Simulation summary

r2SCAN meta-GGA run on tetragonal ScRu₂Be₂ (space group P4/mbm) finished: unsigned quadrupole coupling constant (QCC) of Ru = 89.9 MHz, highest-frequency Ru NQR line = 25.6 MHz, Vzz at the Be nucleus = 0.049 ×10²¹ V/m², Be quadrupolar asymmetry parameter ηQ = 0.35, unsigned quadrupole coupling constant (QCC) of Be = 0.063 MHz, highest-frequency Be NQR line = 0.032 MHz